{"formula": "V6O13", "sg": "C2/m", "case": "(100) surface, ending in half a plane of O over O and V", "xc": "r²SCAN", "mean tensile surface stress (τ11 + τ22)/2 [N/m]": -0.2}